DFT results

hexagonal VPt$_3$ (10$\bar{1}$3) (space group P6$_3$/mmc, #194) / r²SCAN / work function: 4.92 eV
Sr3Mg2In (space group P-3m1), (0001) surface, ending in Mg over Sr and Mg / r²SCAN / work function: 3.08 eV
ScPd (space group Pm-3m), (211) surface / r²SCAN / work function: 3.36 eV
YbCoC2 (space group Amm2), (111) surface, ending in Co over Yb / r²SCAN / work function: 3.43 eV
monoclinic NbMoSi$_4$P$_8$ (001) (space group Pm, #6) / r²SCAN+D4 / work function: 5.60 eV
cubic FeNi$_2$Zn (331) (space group Fm$\bar{3}$m, #225) / r²SCAN / work function: 4.63 eV
WSi (space group P213), (110) surface / r²SCAN / work function: 4.87 eV
tetragonal Zr$_5$Si$_2$Te (110) (space group I4/mcm, #140), terminated by a half-occupied layer of Zr, with Si beneath / r²SCAN / work function: 3.68 eV
hexagonal Y$_5$Ge$_3$O (10$\bar{1}$0) (space group P6$_3$/mcm, #193), Ge-terminated, with Y beneath / r²SCAN / work function: 4.26 eV
orthorhombic SrPtIn (210) (space group Pnma, #62) / r²SCAN+rVV10 / work function: 3.29 eV
tetragonal Cu$_2$BeGeSe$_4$ (110) (space group I$\bar{4}$2m, #121), Se-terminated, with 2 Cu beneath / r²SCAN / work function: 5.43 eV
Ba6Ag2Zn (space group Fmmm), (153) surface / r²SCAN / work function: 2.37 eV
orthorhombic Ba$_2$F$_5$ (110) (space group Ibam, #72), F-terminated, with Ba beneath / r²SCAN / work function: 6.49 eV
tetragonal Ta$_3$W$_4$ (107) (space group I4/mmm, #139) / r²SCAN / work function: 4.84 eV
tetragonal MoNi$_8$ (100) (space group I4/mmm, #139), thickness t = 7.4 Å / HSE06 (remark: doubtful) / work function: 4.34 eV
La2Ni3 (space group Cmce), (001) surface, ending in half a plane of La over Ni / r²SCAN / work function: 2.92 eV